Calculations on rhombohedral Sc2MgPt4Zn (#166) with r2SCAN yield a real permittivity ε′ at 633 nm of -10 and an ε″(633 nm) of 5.2.
Calculations on monoclinic RbV2SbO8 (#12) with r2SCAN yield an E_hull of 0.0 meV/atom, an atomisation energy per atom of 5.21 eV atom⁻¹, a mass per unit volume of 3.61 g/cm3 and a SOC-corrected formation energy of -2.257 eV atom⁻¹.
Calculations on triclinic Bi2FePd3O8 (#2) with r2SCAN+U yield a Bader partial charge averaged over Bi sites of 1.94 e, a Bader partial charge averaged over Fe sites of 1.90 e, a Bader partial charge averaged over Pd sites of 0.97 e and a Bader partial charge averaged over O sites of -1.09 e.
Calculations on Ca on Ga's site next to Ca on Ga's site in wurtzite GaN (P63mc) with HSE06 yield a pair binding energy for Fermi level in the middle of the gap (isolated defects minus complex) of -0.57 eV, a pair binding energy for Fermi level at the conduction band minimum (isolated defects minus complex) of -0.57 eV and a pair binding energy for neutral defects (isolated defects minus complex) of 0.17 eV.
Calculations on V2B3 (Cmcm) with r2SCAN yield an ε2^inter(0.5 eV) of 72, an ε2^inter(0.75 eV) of 40, an ε2^inter(1 eV) of 31, an ε2^inter(1.25 eV) of 27, an ε2^inter(1.5 eV) of 22 and an ε2^inter(2 eV) of 21.
With rVV10, we obtain for monoclinic Hf2SnTe6 (#12) a DOS near EF (about ±0.2 eV) of 0.467 states/eV per atom, a Hill shear modulus of 10.26 GPa, a VRH Young's modulus of 27.52 GPa and a Poisson's ratio (Hill) of 0.341.
With SOGGA, we obtain for Hg5SSeTe3 (R3m) (remark: without LO-TO splitting) a highest-frequency Γ mode without LO–TO splitting of 245 cm^-1.
With r2SCAN, we obtain for tetragonal LaPd4As3 (#123) a real permittivity ε′ at 633 nm of -2.6 and an ε″(633 nm) of 14.
Calculations on YbSnI4 (P2/m) with r2SCAN+rVV10 yield an electron m* (∥ b) of 0.31 m0, an effective mass of electrons along the crystallographic c axis of 0.63 m0 and an effective mass of electrons normal to the (100) plane of 7.3 m0.
Calculations on monoclinic Zn16SnP12 (#15) with r2SCAN yield an E_f of -0.2 eV atom⁻¹.
Calculations on tetragonal InSnO2F (#99) with r2SCAN+rVV10 yield a slope of Eg versus pressure of 23.0 meV/GPa, a calculated band-gap deformation potential dE_g/d ln V of -1.40 eV, a calculated dE_g^dir/d ln V of 1.11 eV and a hydrostatic bulk modulus of 61.0 GPa.
With PBEsol, we obtain for tetragonal RuRh2Al3 (#123) a c33 of 379.4 GPa, a c44 of 121.0 GPa, an orientationally averaged unscreened plasma frequency of 4.880 eV, a bare in-plane plasma frequency ωp,ab of 5.022 eV, a c-axis Drude plasma frequency of 4.582 eV and a direction-averaged ρλ of 15.47 10⁻¹⁶ Ω m².
Calculations on trigonal Nb3V8Au (#156) with r2SCAN (remark: metallic, and in good metals electrons carry most of the heat) yield a Pugh's ratio B/G of 2.71, a longitudinal acoustic velocity of 5.69 km/s, a shear wave velocity of 2.83 km/s, a mean sound velocity vm of 3.18 km/s, a Debye temperature (ΘD) of 384 K and a lower limit of lattice thermal conductivity of 1.0 W/m·K.
With r2SCAN, we obtain for MoW (P4/nmm) (4 + 4 superlattice) a mass per unit volume of 14.73 g/cm3, an average nearest-neighbor distance of 2.735 angstrom, a cell parameter a of 3.159 angstrom, a lattice constant c of 12.64 angstrom, an average distance from W to its 8 nearest neighbors of 2.739 angstrom and an average distance from Mo to its 8 nearest neighbors of 2.733 angstrom.
With PET-OMat-S (machine-learned potential), we obtain for rhombohedral AlGa4As5 (#160) a minimum optical phonon frequency ω_min at the Γ point (imaginary modes negative) of 42.71 cm^-1.
With r2SCAN, we obtain for trigonal YAu2Zn2Ga (#164) a N(EF) with SOC of 0.34 per eV per atom.